Calculated properties

ZnGeAsP (space group R3m); r2SCAN; imaginary dielectric function ε$_2$ (interband only) at 0.5 eV 2.5; imaginary dielectric function ε$_2$ (interband only) at 0.75 eV 1.7; imaginary dielectric function ε$_2$ (interband only) at 1 eV 2.3; imaginary dielectric function ε$_2$ (interband only) at 1.25 eV 4.8; imaginary dielectric function ε$_2$ (interband only) at 1.5 eV 5.2; imaginary dielectric function ε$_2$ (interband only) at 2 eV 6.1
MoNi$_3$Zn$_2$ (space group P4/mmm); r2SCAN; imaginary dielectric function ε$_2$ (interband only) at 3 eV 15; imaginary dielectric function ε$_2$ (interband only) at 5 eV 9.4
BaCaNi$_3$Ge$_2$ (space group Pmma); r2SCAN; imaginary dielectric function ε$_2$ (interband only) at 0.5 eV 45; imaginary dielectric function ε$_2$ (interband only) at 0.75 eV 38; imaginary dielectric function ε$_2$ (interband only) at 1 eV 31; imaginary dielectric function ε$_2$ (interband only) at 1.25 eV 27; imaginary dielectric function ε$_2$ (interband only) at 1.5 eV 21; imaginary dielectric function ε$_2$ (interband only) at 2 eV 12
Mg$_2$RhGa$_8$ (space group P4/mmm); r2SCAN; imaginary dielectric function ε$_2$ (interband only) at 0.5 eV 149; imaginary dielectric function ε$_2$ (interband only) at 0.75 eV 97; imaginary dielectric function ε$_2$ (interband only) at 1 eV 61; imaginary dielectric function ε$_2$ (interband only) at 1.25 eV 46; imaginary dielectric function ε$_2$ (interband only) at 1.5 eV 49; imaginary dielectric function ε$_2$ (interband only) at 2 eV 32
MgAg2Au3 (space group Cmmm); r2SCAN; imaginary dielectric function ε$_2$ (interband only) at 3 eV 4.4; imaginary dielectric function ε$_2$ (interband only) at 5 eV 4.3
La$_4$SbTe$_7$ (space group P$\bar{4}$m2); r2SCAN+rVV10; imaginary dielectric function ε$_2$ (interband only) at 0.5 eV 11; imaginary dielectric function ε$_2$ (interband only) at 0.75 eV 3.5; imaginary dielectric function ε$_2$ (interband only) at 1 eV 2.4; imaginary dielectric function ε$_2$ (interband only) at 1.25 eV 1.6; imaginary dielectric function ε$_2$ (interband only) at 1.5 eV 1.7; imaginary dielectric function ε$_2$ (interband only) at 2 eV 3.7
TiMnFeSb (space group F$\bar{4}$3m); r2SCAN; imaginary dielectric function ε$_2$ (interband only) at 0.5 eV 46; imaginary dielectric function ε$_2$ (interband only) at 0.75 eV 21; imaginary dielectric function ε$_2$ (interband only) at 1 eV 18; imaginary dielectric function ε$_2$ (interband only) at 1.25 eV 20; imaginary dielectric function ε$_2$ (interband only) at 1.5 eV 23; imaginary dielectric function ε$_2$ (interband only) at 2 eV 31
MnS$_2$ (space group Pnnm); r2SCAN; imaginary dielectric function ε$_2$ (interband only) at 0.5 eV 35; imaginary dielectric function ε$_2$ (interband only) at 0.75 eV 44; imaginary dielectric function ε$_2$ (interband only) at 1 eV 24; imaginary dielectric function ε$_2$ (interband only) at 1.25 eV 15; imaginary dielectric function ε$_2$ (interband only) at 1.5 eV 12; imaginary dielectric function ε$_2$ (interband only) at 2 eV 14
Sr$_3$Pd$_4$Bi$_4$ (space group Immm); r2SCAN+rVV10; imaginary dielectric function ε$_2$ (interband only) at 0.5 eV 43; imaginary dielectric function ε$_2$ (interband only) at 0.75 eV 28; imaginary dielectric function ε$_2$ (interband only) at 1 eV 19; imaginary dielectric function ε$_2$ (interband only) at 1.25 eV 13; imaginary dielectric function ε$_2$ (interband only) at 1.5 eV 13; imaginary dielectric function ε$_2$ (interband only) at 2 eV 8.4
Mg$_3$Pd (space group P6$_3$cm); r2SCAN; imaginary dielectric function ε$_2$ (interband only) at 0.5 eV 95; imaginary dielectric function ε$_2$ (interband only) at 0.75 eV 50; imaginary dielectric function ε$_2$ (interband only) at 1 eV 26; imaginary dielectric function ε$_2$ (interband only) at 1.25 eV 13; imaginary dielectric function ε$_2$ (interband only) at 1.5 eV 7.9; imaginary dielectric function ε$_2$ (interband only) at 2 eV 11
β-PbO$_2$; r2SCAN; imaginary dielectric function ε$_2$ (interband only) at 0.5 eV 0.84; imaginary dielectric function ε$_2$ (interband only) at 0.75 eV 2.6; imaginary dielectric function ε$_2$ (interband only) at 1 eV 2.7; imaginary dielectric function ε$_2$ (interband only) at 1.25 eV 2.7; imaginary dielectric function ε$_2$ (interband only) at 1.5 eV 2.9; imaginary dielectric function ε$_2$ (interband only) at 2 eV 2.7
AgIn$_2$Se$_4$ (space group P$\bar{4}$2m); r2SCAN+rVV10; imaginary dielectric function ε$_2$ (interband only) at 3 eV 2.6; imaginary dielectric function ε$_2$ (interband only) at 5 eV 7.5